Q: What does r2SCAN meta-GGA give for the Mössbauer signal from 119Sn nuclei in NiRhCuSn (F4̄3m, No. 216)?
A: The Sn isomer shift relative to CaSnO₃ or SnO₂ is 1.30 mm/s and the quadrupole splitting ΔEQ of Sn is 0.00 mm/s.